Simulation summary

Formula & Space group & System & Functional & Remark & Result \\
\hline
Ba2AuSb & Fm-3m & - & r2SCAN+rVV10 & - & C11 70.1 GPa; C12 20.2 GPa; C44 16.5 GPa \\
Ti2Ni2Ga & P42/mnm & - & r²SCAN & - & closest Ni–Ni contact distance 2.42 Å; minimum Ti–Ni interatomic distance 2.42 Å; minimum Ni–Ga interatomic distance 2.62 Å \\
Sc2GaCu3O6 & C2/m & - & GGA-PBEsol & doubtful: it relaxed to a cell whose proportions differ from the given one's by over 8% & average ε∞ 6.103; mean phonon thermal conductivity κph at a temperature of 300 K 11.27 W/(m K); direction-averaged lattice contribution to the thermal conductivity at room temperature with every element isotopically pure 11.35 W/(m K); n_avg (long-wavelength limit, mean over directions) 2.470 \\
HfS2Br2 & C2/m & - & GLLB-SC & - & computed band gap 2.8 eV \\
Pb4AsI5 & C2/m & - & DSH & - & computed Eg^dir 1.406 eV \\
NbCoB2 & Pnma & double counting: fixed, bands: pbesol, kelvin: 600 & PBEsol+DMFT at 600 K with a fixed double counting, paramagnetic & - & DMFT spectral gap in the paramagnetic state 0.0 eV; DMFT mass enhancement 1/Z 1.27; Sommerfeld coefficient γ per formula unit from DMFT 4.7 mJ/(mol K²); largest dynamically screened local magnetic moment along a single axis in the paramagnetic phase (DMFT) 0.16 μB; largest single-axis instantaneous local moment from dynamical mean-field theory 1.68 μB \\
NaBe2InF8 & C2/m & - & r²SCAN & - & energy above the convex hull 36 meV/atom; E_coh 4.67 eV atom⁻¹; D_calc 3.31 g/cm3 \\
Ba3In2P4(110) surface & C2/c & top layer InP, then Ba, from the bulk band edges & HSE & - & surface ionization energy 3.9 eV \\
LaCuAl & P21/c & - & r²SCAN & - & plasma frequency ωp 2.60 eV; root-mean-square Fermi velocity 2.75 ×10⁵ m/s; electrical resistivity times electron MFP 22.0 ×10⁻¹⁶ Ω m²; lowest Drude plasma frequency 2.37 eV; max. plasma freq. 2.98 eV; product of resistivity and electron mean free path along the most favourable axis 17.6 ×10⁻¹⁶ Ω m² \\
NbW2 & I4/mmm & - & r²SCAN & - & free-carrier plasma energy without interband screening 6.87 eV; lowest principal unscreened plasma frequency 6.43 eV; lowest volume plasmon energy Ep 15.02 eV; −ε′/ε″ (633 nm) 0.10; solar-weighted absorptance of an optically thick sample 36 %; daylight transmission at 10 nm thickness 20 % \\
Hg3Zn4Te7 & R3m & R3m ordered phase, 14% dissimilar pairs & Stillinger-Weber (force field) & - & total energy minus that of the R3m configuration in which 43% of pairs are unlike -0.069 meV/atom \\
Rb2Pd(NO2)2Cl2 & Cmce & - & HSE & - & computed Eg^dir 3.29 eV; computed energy gap including spin-orbit interaction 3.19 eV \\
WSe6ICl6 & P-1 & - & r2SCAN+U+rVV10 & - & me* at 9° from a 1.4 m₀; electron effective mass at 7° from the normal to the ac plane 3.1 m₀; conduction-band effective mass at 10° from the normal to the (001) plane 5.9 m₀ \\
SrPbCdO2Br2 & Cm & - & r²SCAN & - & electron mass parallel to the b-axis 0.54 m₀; effective electron mass in the a direction 0.89 m₀; electron effective mass perpendicular to the ab plane 4.2 m₀ \\
TiPd5P & P4/mmm & - & r²SCAN & - & compression modulus 187 GPa \\
Cs4CaCd3Br12 & Im-3m & - & r2SCAN+rVV10 & - & principal component of the electric field gradient at the cesium site 0.71 ×10²¹ V/m²; Cs-site field-gradient asymmetry parameter 0.00; magnitude of the Cs quadrupole coupling constant 0.059 MHz; maximum cesium nuclear quadrupole resonance (NQR) frequency 0.013 MHz; principal component of the electric field gradient at the calcium site 0.00 ×10²¹ V/m²; principal component of the electric field gradient at the cadmium site -1.92 ×10²¹ V/m² \\
scheelite-type BaMoO4 & I41/a & +2.4% uniaxial strain along [100], other dimensions held & HSE06+BSE & - & electron–hole binding energy of the lowest direct excitonic state 2.052 eV; optical gap (lowest bright exciton) 3.833 eV; BSE refractive index at 589 nm 1.937 \\
BaTb2S4 & Pnma & - & r2SCAN+rVV10 & - & compression modulus 65 GPa \\
Tl4BiPa3O12 & Im-3m & - & r2SCAN shifted to the HSE06 gap & - & α_direct at λ = 589 nm 2.9 per μm; photovoltaic efficiency limit of a 0.5 μm film from direct optical transitions 24.6 % \\
KTl2Cu2F7 & I4/mmm & - & r²SCAN & - & computed energy gap including spin-orbit interaction 0.00 eV \\
Ga2Al3As5 & R3m & - & GGA-PBEsol & without LO-TO splitting & highest optical phonon frequency at Γ 377 1/cm \\
CaYPt2 & Fm-3m & - & r²SCAN & - & D(E) averaged from about 0.2 eV below to about 0.2 eV above EF 0.416 states/eV per atom; Fermi velocity averaged over the Fermi surface 8.491 10⁵ m/s \\
C31H26N2O4S2 & P1 & - & HSE & - & computed band gap 1.7 eV \\
MoBr2Cl & Pmmn & - & HSE & - & computed Eg^dir 3.16 eV \\